{"formula": "Ce2YN3", "sg": "#71", "xc": "r2SCAN meta-GGA", "Y–N nearest-neighbor distance [Å]": 2.49, "Ce–N nearest-neighbor distance [Å]": 2.51}
{"formula": "ScIr2Ga4", "sg": "#166", "xc": "r2SCAN meta-GGA", "Ir–Ga nearest-neighbor distance [Å]": 2.52, "Sc–Ga nearest-neighbor distance [Å]": 2.79}